First-principles data

1. Co3NiFe4 (space group Im-3m): HSEsol total magnetic moment 20.23 μB/formula unit
2. Hf6RuGa2 (space group P-62m): r2SCAN total magnetic moment 0.00 μB/formula unit
3. MgPdTe (space group F-43m): r2SCAN total magnetic moment 0.00 μB/formula unit
4. CoAu3AgCd3 (space group P4mm): PBE (remark: another spin order may be lower) total magnetic moment 1.42 μB/formula unit